r²SCAN run on RuSr4O6 in No. 167 finished: vibrational entropy S_vib at T = 50 K = 18 J/(mol K), vibrational entropy S_vib at T = 100 K = 70 J/(mol K), vibrational entropy S_vib at T = 200 K = 178 J/(mol K), vibrational entropy S_vib at T = 298 K = 264 J/(mol K), vibrational entropy S_vib at T = 600 K = 439 J/(mol K), vibrational entropy S_vib at T = 1000 K = 575 J/(mol K)